DFT results

## Tl3Sn2TaS6 [C2/m]
r2SCAN+rVV10 results
mean electron mass: 1.00 m_e

## Cd2HgZn2S5 [R3m]
HISS results
mean electron mass: 0.18 m_e

## CuCdGaS3 [Cm]
r2SCAN results
mean electron mass: 0.14 m_e

## RbMgZnCl5 [C2/c]
r2SCAN+rVV10 results
mean electron mass: 0.43 m_e

## InAs3O9 [Cc]
r2SCAN results
mean electron mass: 0.48 m_e

## Cs2CuAl3F12 [R-3m]
r2SCAN results
mean electron mass: 0.54 m_e

## MgZnSc4O8 [R3m]
r2SCAN+D3(BJ)-ATM results
mean electron mass: 1.05 m_e

## C22H23ClN2O3 [P1]
r2SCAN+rVV10 results
mean electron mass: 8.90 m_e

## Na3LaSm2Se6 [C2/m]
r2SCAN+rVV10 results
mean electron mass: 0.53 m_e

## IrSbSe [P2_1/c]
TM results
mean electron mass: 0.69 m_e

## Sc4O4Se3 [Amm2]
r2SCAN+rVV10 results
mean electron mass: 0.19 m_e

## YAgSnS4 [Imma]
r2SCAN results
mean electron mass: 0.21 m_e

## LiRa2IO6 [Fm-3m]
r2SCAN results
mean electron mass: 0.57 m_e

## C16H34Cu2N8O2PtS4 [P-1]
r2SCAN+rVV10 results
mean electron mass: 28.00 m_e

## Li4BiSc3S8 [R-3m]
r2SCAN results
mean electron mass: 0.85 m_e

## dicesium neptunate [I4/mmm]
r2SCAN results
mean electron mass: 2.30 m_e